| crystal | space group | method | result |
|---|---|---|---|
| In2AlP2Sb | P3m1, No. 156 | DFT (PBEsol) | lowest optical phonon frequency at Γ (imaginary shown as negative) 43.74 cm⁻¹; directionally averaged lattice thermal conductivity κ_L at room temperature 29.02 W/m-K; lattice thermal conductivity perpendicular to the c axis at room temperature 31.46 W/m-K; direction-averaged lattice contribution to the thermal conductivity at room temperature with every element isotopically pure 29.33 W/m-K |
| AgCuHgSnS4 | I-4, No. 82 | DFT (PBEsol) | lowest optical phonon frequency at Γ (imaginary shown as negative) 33.86 cm⁻¹ |